Calculated properties

* tantalum molybdenum boride (TaMoB2) in Amm2, orthorhombic: HSE electronic density of states near the Fermi level (within about 0.2 eV) 0.309 states/eV per atom, Fermi-surface average of vF 6.910 10⁵ m/s
* AlCoIrNi in Pmmm: GGA-PBEsol computed band gap Eg 0.00 eV
* Ni3SnP4O16 in Pm, monoclinic, (010) surface plane, 2 O termination above Ni2P2O4, from the bulk band edges: HSE surface IP 9.40 eV
* BaTeS2 in Imm2, orthorhombic: r2SCAN+rVV10 minimum tellurium–sulfur bond distance d_min 2.41 Å, minimum barium–sulfur bond distance d_min 3.18 Å